AuCuSr2P2 (P-6m2, no. 187) / HSE06 / calculated min. direct gap 0.35 eV / calculated fundamental gap including spin–orbit effects 0.00 eV
NaMg2Se2O7H (Pnma, no. 62) / r2SCAN / pressure derivative of the band gap -17.9 meV/GPa / calculated derivative of the band gap with respect to ln V 1.01 eV / calculated derivative of the smallest direct gap with respect to ln V 1.01 eV / bulk modulus (K) 56.2 GPa
Sc2Mn2S5 (C2221, no. 20) / r2SCAN+rVV10 / volumetric mass density 3.37 g/cm³ / energy above the convex hull of competing phases 23 meV/atom / energy of cohesion 5.12 eV atom⁻¹
Mg2HfZrRh2Ga2 (P-4m2), P-4m2 order with 67% unlike pairs / PBEsol / calculated Eg 0.0 eV
B1 magnesium monoxide, H_i–Al_Mg / HSE06 / transition level ε(2+/0) measured from the VBM 4.33 eV / transition level ε(2+/0) measured down from the CBM 2.21 eV
CdCaRbCl5 (C2/c, no. 15) / HSE06 / calculated Eg 5.5 eV
SbO5As (P212121, no. 19), holes / r2SCAN with spin–orbit coupling (remark: The holes are so heavy that they may hop rather than move in bands, which the calculation assumes) / thermoelectric power (TEP) at 300 K with doping of 1e+18 per cubic centimetre 766 μV K⁻¹ / thermoelectric power (TEP) at 300 K with doping of 1e+19 per cubic centimetre 567 μV K⁻¹ / thermoelectric power (TEP) at 300 K with doping of 1e+20 per cubic centimetre 368 μV K⁻¹ / thermoelectric power (TEP) at 300 K with doping of 1e+21 per cubic centimetre 165 μV K⁻¹
PS2F (Pnna, no. 52), temp. 300 K / r2SCAN+rVV10 / median MFP of heat-carrying phonons 6.2 nm / median group velocity vg of the heat carriers 3.2 km/s / median heat-carrier lifetime 1.9 ps
ordered Hf0.5Zr1.5Ir (Pmc21, no. 26) / r2SCAN / orbital-resolved DOS at EF for Hf 5d (eV⁻¹ per Hf atom) 0.69 / orbital-resolved DOS at EF for Zr 4d (eV⁻¹ per Zr atom) 0.77 / orbital-resolved DOS at EF for Ir 5d (eV⁻¹ per Ir atom) 0.25
MnTiHf (Imma, no. 74) / r2SCAN / magnetic moment 0.3 μB per atom
Sc3Pt4In (R-3m) / r2SCAN / orbital-resolved DOS at EF for Sc 3d (eV⁻¹ per Sc atom) 0.47 / orbital-resolved DOS at EF for Pt 5d (eV⁻¹ per Pt atom) 0.28 / orbital-resolved DOS at EF for In 5s (eV⁻¹ per In atom) 0.11 / orbital-resolved DOS at EF for In 5p (eV⁻¹ per In atom) 0.45
Bi2MgSrBa (Cmc21, no. 36) / r2SCAN with spin–orbit coupling (remark: The undoped crystal's own electrons and holes change the coefficient by 10 μV/K or more up to 10¹⁹ per cm³ at 600 K and up to 10¹⁹ at 900 K, and the second set's often at heavier doping and lower temperature too. Those values, of which some even have their sign reversed, hang on the gap, and on giving electrons and holes the same relaxation time. r2SCAN usually makes a gap too narrow. HSE06 gives these bands a gap of 0.32 eV) / Seebeck coefficient S (undoped, DOS scattering, 300 K) 187 μV K⁻¹ / Seebeck coefficient S (undoped, DOS scattering, 600 K) 24 μV K⁻¹ / Seebeck coefficient S (undoped, DOS scattering, 900 K) -23 μV K⁻¹